Calculated properties

B12Sc5Ta2 in C2/m by r2SCAN meta-GGA -> unit cell volume (114 atoms) 1179 Å³
B12Na2Ti5 in R-3m by r2SCAN+rVV10 -> unit cell volume (hexagonal axes) 563.2 Å³, number of atoms in the cell 57
Al2As4MgSn in I-42m by r2SCAN+rVV10 -> unit cell volume (16 atoms) 397.8 Å³
CaMg3Se4 in Pm-3m by DFT (PBEsol) -> unit cell volume 173.4 Å³, number of formula units Z 1, volume per atom 21.68 Å³
LiZnF3 in Pm-3m by PET-MAD-S 1.6 (machine-learned potential) -> unit cell volume (Z = 1) 44.89 Å³, volume per atom 8.977 Å³
MoSi8Ti2W in C222 by DFT (PBEsol) -> unit cell volume 324.5 Å³, number of atoms in the cell 24
hexagonal SeZn by DFT (PBEsol) -> unit cell volume (Z = 2) 89.55 Å³
Cl8GaW in Cmcm by r2SCAN+U+rVV10 -> unit cell volume (Z = 4) 1053 Å³
Al2Ga2MgO8Zn in Imm2 by DFT-LDA -> unit cell volume 272.9 Å³, number of formula units Z 2, volume per atom 9.746 Å³
HfWCS in P-6m2 by DFT (PBEsol) -> unit cell volume (Z = 2) 108.1 Å³, volume per atom 13.51 Å³
Cs2OsCl3Br3 in Fmm2 by MACE-MPA-0 (machine-learned potential) -> unit cell volume (36 atoms) 1286 Å³
La3SnS6 in Cmc21 by r2SCAN+rVV10 -> unit cell volume (Z = 4) 1061 Å³
PtCu5Al in R3m by HSE06 hybrid DFT -> unit cell volume (hexagonal axes) 274.2 Å³, number of formula units Z 3
C2Hf2NTa in I4mm by r2SCAN meta-GGA -> unit cell volume (Z = 2) 140.6 Å³
rock-salt ScN in Fm-3m by DFT-LDA -> unit cell volume (Z = 4) 87.15 Å³, volume per atom 10.89 Å³
Al2HgSrZn in Cmcm by DFT (PBEsol) -> unit cell volume 427.8 Å³, number of formula units Z 4
C3HfTa2 in C2/m by DFT (PBEsol) -> unit cell volume 136.0 Å³, number of formula units Z 2
Cu5O4Ru in P21/m by r2SCAN meta-GGA -> unit cell volume 948.0 Å³, number of formula units Z 8
CGe3 in P3m1 by PET-MAD-S 1.6 (machine-learned potential) -> unit cell volume 135.6 Å³, number of atoms in the cell 8
Br3ClNa4 in Pm-3m by DFT (PBEsol) -> unit cell volume 200.8 Å³, number of formula units Z 1
AcGeRh in Pnma by r2SCAN meta-GGA -> unit cell volume (Z = 4) 265.8 Å³
Nb3CN2 in Immm by DFT (PBE) -> unit cell volume 131.9 Å³, number of formula units Z 2, volume per atom 10.99 Å³
Pd3Rh2 in I4/mmm by DFT (PBEsol) -> unit cell volume (10 atoms) 141.3 Å³
CsNaSe2 in P63/mmc by r2SCAN+rVV10 -> unit cell volume 281.0 Å³, number of atoms in the cell 8